Crystal & Space group & Method & Reflectivity for light of wavelength 450 nm [%] & Reflectivity for light of wavelength 550 nm [%] & Reflectivity for light of wavelength 633 nm [%] & Reflectivity for light of wavelength 650 nm [%] \\
\hline
BaBi(CO3)2 & C2/c & r2SCAN & 9 & 36 & 38 & 38 \\
orthorhombic B10NiSr2 & Pbam & r2SCAN & 39 & 47 & 46 & 46 \\
tetragonal Au5Sc4Zn & P4/mmm & r2SCAN & 38 & 51 & 51 & 52 \\
orthorhombic PdSc & Pnma & r2SCAN & 38 & 50 & 55 & 55 \\
Rh2Sb & Fm-3m & r2SCAN & 39 & 53 & 58 & 57 \\
orthorhombic GaPd6Sc & Cmmm & r2SCAN & 59 & 56 & 57 & 57 \\
hexagonal Ca2Ni6P3 & P-62m & r2SCAN & 60 & 56 & 58 & 59 \\
Ba2MgSn & Fm-3m & r2SCAN & 60 & 65 & 54 & 53 \\
tetragonal AgAuScY & P4mm & r2SCAN & 29 & 42 & 53 & 54 \\
Ge4SbTe5 & Immm & r2SCAN+rVV10 & 82 & 80 & 81 & 81 \\
La8RuGa2 & C2/m & r2SCAN & 63 & 61 & 61 & 62 \\
tetragonal In9Sc2Y & P4/mmm & r2SCAN & 62 & 71 & 72 & 72 \\